- Ge5Nd2Pd3 (Ibam, orthorhombic): r2SCAN absorption of a small sphere in water (400 to 700 nm) 16 μm²/μm³, absorption of a small sphere in water (700 to 1350 nm) 5.5 μm²/μm³
- Ir5PtV2 (Amm2, orthorhombic): r2SCAN absorption of a small sphere in water (400 to 700 nm) 5.6 μm²/μm³, absorption of a small sphere in water (700 to 1350 nm) 2.5 μm²/μm³
- Ba2In7Si (P-4m2, tetragonal): r2SCAN absorption of a small sphere in water (400 to 700 nm) 13 μm²/μm³, absorption of a small sphere in water (700 to 1350 nm) 4.5 μm²/μm³
- Hf2Pd5Pt (Pbam, orthorhombic): r2SCAN absorption of a small sphere in water (400 to 700 nm) 5.8 μm²/μm³, absorption of a small sphere in water (700 to 1350 nm) 1.2 μm²/μm³
- Ta4Rh5 (I4/mmm): r2SCAN absorption of a small sphere in water (400 to 700 nm) 7.5 μm²/μm³, absorption of a small sphere in water (700 to 1350 nm) 3.6 μm²/μm³
- CaZn3Zr2 (P4/mmm, tetragonal): r2SCAN absorption of a small sphere in water (400 to 700 nm) 16 μm²/μm³, absorption of a small sphere in water (700 to 1350 nm) 5.0 μm²/μm³
- Ti2Ga (P63/mmc): r2SCAN absorption of a small sphere in water (400 to 700 nm) 13 μm²/μm³, absorption of a small sphere in water (700 to 1350 nm) 4.3 μm²/μm³
- FeLa6Sn2 (Fm-3m, cubic): r2SCAN absorption of a small sphere in water (400 to 700 nm) 12 μm²/μm³, absorption of a small sphere in water (700 to 1350 nm) 5.9 μm²/μm³
- Cu2Sn4Y3 (C2/m, monoclinic): r2SCAN absorption of a small sphere in water (400 to 700 nm) 12 μm²/μm³, absorption of a small sphere in water (700 to 1350 nm) 4.7 μm²/μm³
- Hf4Zr4In3 (Immm): r2SCAN absorption of a small sphere in water (400 to 700 nm) 14 μm²/μm³, absorption of a small sphere in water (700 to 1350 nm) 4.7 μm²/μm³
- La3Al4Ge2 (C2/m): r2SCAN absorption of a small sphere in water (400 to 700 nm) 15 μm²/μm³, absorption of a small sphere in water (700 to 1350 nm) 4.5 μm²/μm³
- Hf4Ni4Si7 (I4/mmm): r2SCAN absorption of a small sphere in water (400 to 700 nm) 13 μm²/μm³, absorption of a small sphere in water (700 to 1350 nm) 5.4 μm²/μm³
- BiSr3Zn3 (P63/m, hexagonal): r2SCAN absorption of a small sphere in water (400 to 700 nm) 22 μm²/μm³, absorption of a small sphere in water (700 to 1350 nm) 5.7 μm²/μm³
- MnRhRuV (F-43m, cubic): r2SCAN absorption of a small sphere in water (400 to 700 nm) 7.7 μm²/μm³, absorption of a small sphere in water (700 to 1350 nm) 2.4 μm²/μm³
- AlAu6Ba2Ga (C2/m, monoclinic): r2SCAN absorption of a small sphere in water (400 to 700 nm) 25 μm²/μm³, absorption of a small sphere in water (700 to 1350 nm) 5.9 μm²/μm³
- Cu2Ga4NiSr (R-3m, rhombohedral): r2SCAN absorption of a small sphere in water (400 to 700 nm) 19 μm²/μm³, absorption of a small sphere in water (700 to 1350 nm) 4.8 μm²/μm³